Simulation summary

| formula | symmetry | method | result |
|---|---|---|---|
| MgSe2 | C2/m, monoclinic | HSE06 | theoretical lowest direct bandgap 0.57 eV; theoretical band gap with SOC 0.55 eV; theoretical minimum direct band gap with spin-orbit coupling 0.55 eV |
| ZnGaSn | F-43m, cubic | r2SCAN | N(EF) including spin-orbit coupling 0.36 per eV per atom |